Simulation summary

Formula & Space group & Theory & Result \\
\hline
Zr$_4$TiAl$_3$ & Fmmm, orthorhombic & MACE-MPA-0 (machine-learned potential) & conventional cell volume (Z = 4) 626.1 Å³ \\
Na$_2$H$_2$P$_2$O$_7$·6H$_2$O & C2/c, monoclinic & HSE06+D3 & conventional cell volume 1123 Å³; number of formula units Z 4; volume per atom 9.060 Å³ \\
α-ZrSi & Pnma & r2SCAN+rVV10 & conventional cell volume 140.5 Å³; number of atoms in the cell 8; volume per atom 17.56 Å³ \\
ScRh$_4$In$_3$ & Im-3m, cubic & DFT-r2SCAN & conventional cell volume 262.2 Å³; number of formula units Z 2 \\
Ba$_2$La$_2$SiGe$_3$ & Cm, monoclinic & DFT-r2SCAN & conventional cell volume 479.9 Å³; number of atoms in the cell 16 \\
PdTi$_4$S$_8$ & R-3m, rhombohedral & DFT-r2SCAN & conventional cell volume (hexagonal axes, Z = 3) 753.5 Å³ \\
Pd$_2$AuCu & P4/mmm, tetragonal & DFT (LDA) & conventional cell volume (Z = 1) 56.16 Å³ \\
C$_{20}$H$_{12}$N$_4$S$_4$ & C2/c, monoclinic & PET-OMat-S+D3(BJ) (machine-learned potential) & conventional cell volume 1748 Å³; number of atoms in the cell 160 \\
CsZr12Si12Te7Se5I & Amm2 & r2SCAN+rVV10 & conventional cell volume (Z = 2) 1698 Å³ \\
TiCrN$_2$ & P4/mmm, tetragonal & DFT-PBE & conventional cell volume 37.01 Å³; number of atoms in the cell 4; volume per atom 9.253 Å³ \\
Hf$_3$SnO$_8$ & P2, monoclinic & DFT-HSE06 & conventional cell volume (12 atoms) 145.9 Å³ \\
LuBiAl2O6 & Fm-3m & DFT-PBE & conventional cell volume (40 atoms) 416.3 Å³ \\